Simulation summary

Compound & Symmetry & Method & Result \\
\hline
Ho3NTe3 & Pnma & r²SCAN with the gap of HSE06, with independent particles & film's extinction coefficient k at 193 nm 2.09; film's refractive index n at 193 nm 2.00 \\
As2 Ca1 Ti1 & R$\bar{3}$m, no. 166 & r²SCAN, with independent particles & film's extinction coefficient k at 193 nm 1.67; film's refractive index n at 193 nm 1.57; thickness for an optical density of 3 at 193 nm 65 nm \\
Fe6Ge2B & P-62m & r²SCAN, with independent particles & film's extinction coefficient k at 193 nm 2.26; film's refractive index n at 193 nm 1.78; thickness for an optical density of 3 at 193 nm 47 nm \\